First-principles data

r²SCAN, from the optical spectrum run on NaSr2Ta3O9 (P-3c1) finished: ħω_p (Drude) = 3.95 eV
r²SCAN, from the optical spectrum run on TaGe (Pnma) finished: ħω_p (Drude) = 4.07 eV
r²SCAN, from the optical spectrum run on ThMgNi4 (F-43m) finished: ħω_p (Drude) = 1.97 eV
r²SCAN, from the optical spectrum run on Zr7Se12 (P-31m) finished: ħω_p (Drude) = 2.25 eV
r²SCAN, from the optical spectrum run on orthorhombic platinum monogermanide finished: ħω_p (Drude) = 4.51 eV
r²SCAN, from the optical spectrum run on Zr2Al3 (Fdd2) finished: ħω_p (Drude) = 3.17 eV
r²SCAN, from the optical spectrum run on La3TlO (Pm-3m) finished: ħω_p (Drude) = 3.83 eV
r²SCAN, from the optical spectrum run on Ta8CN7 (Fm-3m) finished: ħω_p (Drude) = 7.89 eV